compound & symmetry & case & theory & calculated band gap [eV] \\
\hline
hexagonal Zr4CdSiC2 & P-6m2 & on the lattice of Zr4InSiC2 & HSE06 hybrid DFT & 0.00 \\